First-principles data

r2SCAN run on ordered RuGa0.25Al0.75 (#47), 99Ru Mössbauer spectrum finished: ⟨δ⟩ relative to Ru metal = -0.43 mm/s
r2SCAN run on MnRu5Ga6 (Immm), 99Ru Mössbauer spectrum finished: ⟨δ⟩ relative to Ru metal = -0.60 mm/s
r2SCAN run on tantalum niobium ruthenium boride (TaNb2Ru5B2) (#127), 99Ru Mössbauer spectrum finished: ⟨δ⟩ relative to Ru metal = -0.11 mm/s
r2SCAN run on V2Ru5Ir (Cm), 99Ru Mössbauer spectrum finished: ⟨δ⟩ relative to Ru metal = 0.05 mm/s
r2SCAN run on calcium ruthenium nitride (Ca8Ru3N8) (#12), 99Ru Mössbauer spectrum finished: ⟨δ⟩ relative to Ru metal = 0.36 mm/s